| formula | symmetry | system | theory | result |
|---|---|---|---|---|
| MgCd₃Te₄ | Amm2, no. 38 | CB electrons | HSE06+SOC | largest ratio of power factor to scattering time at 300 K 1.4 ×10¹⁰ W/(m K² s); largest ratio of power factor to scattering time at 600 K 3.8 ×10¹⁰ W/(m K² s); largest ratio of power factor to scattering time at 900 K 6.7 ×10¹⁰ W/(m K² s) |
| Ba₂Zn₂ClF₇ | P2₁/m, no. 11 | p-type transport | r²SCAN+SOC | largest ratio of power factor to scattering time at 300 K 24 ×10¹⁰ W/(m K² s); largest ratio of power factor to scattering time at 600 K 34 ×10¹⁰ W/(m K² s); largest ratio of power factor to scattering time at 900 K 35 ×10¹⁰ W/(m K² s) |
| MgBeSi₂P₄ | I4̄, no. 82 | CB electrons | HSE06+SOC | peak τ-scaled power factor σS²/τ at 300 K under the constraint abs(S) ≥ 100 μV K⁻¹ 2.8 ×10¹⁰ W/(m K² s); peak τ-scaled power factor σS²/τ at 600 K under the constraint abs(S) ≥ 100 μV K⁻¹ 24 ×10¹⁰ W/(m K² s) |
| antifluorite Mg₂Pb | - | p-type transport | HSE06+SOC | largest ratio of power factor to scattering time at 300 K 2.3 ×10¹⁰ W/(m K² s); largest ratio of power factor to scattering time at 600 K 9.2 ×10¹⁰ W/(m K² s); largest ratio of power factor to scattering time at 900 K 20 ×10¹⁰ W/(m K² s) |